First-principles data

With r2SCAN meta-GGA, we obtain for MnAl2Sn [P1] a cell volume V (76 atoms) of 1488 Å³. Calculations on Pd3CuSn2 [P4/mmm] with DFT-LDA yield a unit-cell volume of 94.58 Å³, a number of formula units Z of 1 and a volume per atom of 15.76 Å³. With DFT (PBE), we obtain for InGaAl2O6 [R3] a volume of the conventional unit cell (hexagonal axes) of 303.8 Å³, a number of formula units Z of 3 and a volume per atom of 10.13 Å³. Calculations on AlB5N4Sb2 [Cm] with PET-OMAD-S (machine-learned potential) yield a volume of the conventional unit cell (24 atoms) of 327.4 Å³. With PET-MAD-S 1.6 (machine-learned potential), we obtain for WTi3Si4 [Pmm2] a unit cell volume of 116.8 Å³ and a number of formula units Z of 1. With vdW-DF3-opt2, we obtain for LaAgZnIn [F-43m] a conventional cell volume (16 atoms) of 358.7 Å³. Calculations on CsRb3Cl2Br2 [I4/mmm] with DFT (PBE) yield a cell volume V of 675.9 Å³ and a number of atoms in the cell of 16. With vdW-DF3-opt1, we obtain for cadmium carbodiimide [R-3m] a unit cell volume (hexagonal axes) of 156.3 Å³, a number of formula units Z of 3 and a volume per atom of 13.02 Å³. Calculations on SrMn(CO3)2 [P21/c] with r2SCAN+U yield a unit cell volume of 244.6 Å³, a number of formula units Z of 2 and a volume per atom of 12.23 Å³. With PET-OMAD-S (machine-learned potential), we obtain for AuSn [Fm-3m] a cell volume of 181.9 Å³ and a number of formula units Z of 4. Calculations on RuPSe [P21/c] with r2SCAN meta-GGA yield a cell volume V of 199.2 Å³ and a number of formula units Z of 4. Calculations on rock salt scandium(III) nitride with HSEsol yield a conventional cell volume of 89.17 Å³, a number of atoms in the cell of 8 and a volume per atom of 11.15 Å³. With r2SCAN+rVV10, we obtain for BaSrPt [C2/m] a unit-cell volume (12 atoms) of 496.0 Å³. Calculations on La5Cu3Ga2Si3BrF [R3m] with r2SCAN+rVV10 yield a volume of the conventional unit cell (hexagonal axes, 45 atoms) of 1015 Å³ and a volume per atom of 22.56 Å³. Calculations on Y6Sb3AsS2 [C2/m] with r2SCAN+rVV10 yield a unit cell volume of 617.0 Å³ and a number of formula units Z of 2. Calculations on Y3MoN5 [Pbcm] with r2SCAN meta-GGA yield a cell volume (Z = 4) of 579.2 Å³ and a volume per atom of 16.09 Å³. With DFT (PBEsol), we obtain for Ta6AlSiC4 [P-6m2] a unit cell volume (12 atoms) of 154.4 Å³ and a volume per atom of 12.87 Å³. With r2SCAN meta-GGA, we obtain for Sc2Pt2Ga3Al [Cm] a volume of the conventional unit cell of 271.1 Å³, a number of formula units Z of 2 and a volume per atom of 16.95 Å³. Calculations on SrZnCl4 [I41/a] with r2SCAN+rVV10 yield a unit-cell volume (Z = 4) of 597.1 Å³. Calculations on SnPt2O6 [C2/m] with r2SCAN+D3(BJ) yield a unit cell volume (18 atoms) of 218.6 Å³ and a volume per atom of 12.14 Å³. With SOGGA, we obtain for BaAgGa [P4/nmm] a unit cell volume of 161.3 Å³, a number of formula units Z of 2 and a volume per atom of 26.89 Å³. With HSE06 hybrid DFT, we obtain for PdAu3Cu2Sn8 [Pm] a unit cell volume (Z = 1) of 312.4 Å³. With r2SCAN meta-GGA, we obtain for ZrPdPt [Cmcm] a unit cell volume (12 atoms) of 209.5 Å³. Calculations on In4C3 [R-3m] with BLYP yield a unit-cell volume (hexagonal axes, Z = 3) of 390.8 Å³. With PET-OMAD-S+D3(BJ) (machine-learned potential), we obtain for MoSSe [P-3m1] a unit cell volume (12 atoms) of 209.1 Å³. With DFT (PBEsol), we obtain for GaAl4As4Sb [C2] a unit-cell volume (20 atoms) of 480.6 Å³ and a volume per atom of 24.03 Å³. Calculations on Nb2Mo3S8Cl2 [R3m] with HSE06+D3 yield a unit-cell volume (hexagonal axes) of 771.7 Å³ and a number of formula units Z of 3. Calculations on CaHf4N6 [P2/m] with r2SCAN meta-GGA yield a unit cell volume (11 atoms) of 150.7 Å³. Calculations on Mg15GaSi15BAs32 [P1] with r2SCANh yield a unit-cell volume (64 atoms) of 1468 Å³. Calculations on NaAu2Cu2P4 [P-3m1] with PET-OMat-S (machine-learned potential) yield a cell volume V of 175.7 Å³ and a number of formula units Z of 1. Calculations on Cr2Fe [Fmmm] with MEAM (force field) yield a cell volume (Z = 4) of 142.6 Å³. With PBE+D4, we obtain for Mg3ZnO4 [P-6m2] a unit cell volume of 90.51 Å³, a number of formula units Z of 1 and a volume per atom of 11.31 Å³.